DFT results

Within r2SCAN+rVV10, C10H6AgNO2 in C2/c is found to have a hole effective mass along a direction 11° from [10−1] of 20 m_0 and a hole eff. mass (b direction) of 39 m_0.
CsPbI2Cl in P4/mmm was studied in r2SCAN+rVV10, where its ab-plane hole mass equals 0.14 m_0 and its m*h,∥c equals 0.26 m_0.
Ba8As3PBr4 in R-3m was studied in r2SCAN+rVV10, where its ab-plane hole mass equals 2.8 m_0 and its m*h,∥c equals 8.7 m_0.
Within r2SCAN+rVV10, Rb3Hg2Cl7 in I4/mmm is found to have an ab-plane hole mass of 0.63 m_0.